DFT results

| formula | symmetry | method | result |
|---|---|---|---|
| Na4Zn2GeSi | Amm2 | r2SCAN | Zn 3d partial density of states at the Fermi level per eV per Zn atom 0.001; Ge 4s partial density of states at the Fermi level per eV per Ge atom 0.003; Ge 4p partial density of states at the Fermi level per eV per Ge atom 0.10; Si 3p partial density of states at the Fermi level per eV per Si atom 0.10 |
| Sr3Zn3Ge2 | No. 63 | r2SCAN | Sr 4d partial density of states at the Fermi level per eV per Sr atom 0.49; Zn 3d partial density of states at the Fermi level per eV per Zn atom 0.006; Ge 4s partial density of states at the Fermi level per eV per Ge atom 0.009; Ge 4p partial density of states at the Fermi level per eV per Ge atom 0.29 |
| SrIrPtGe2 | P4/nmm | r2SCAN | Sr 4d partial density of states at the Fermi level per eV per Sr atom 0.37; Ir 5d partial density of states at the Fermi level per eV per Ir atom 0.27; Pt 5d partial density of states at the Fermi level per eV per Pt atom 0.29; Ge 4s partial density of states at the Fermi level per eV per Ge atom 0.054; Ge 4p partial density of states at the Fermi level per eV per Ge atom 0.34 |
| Ti5Ta2Co2Zn | No. 127 | r2SCAN | Ti 3d partial density of states at the Fermi level per eV per Ti atom 0.60; Ta 5d partial density of states at the Fermi level per eV per Ta atom 1.04; Co 3d partial density of states at the Fermi level per eV per Co atom 0.33; Zn 3d partial density of states at the Fermi level per eV per Zn atom 0.013 |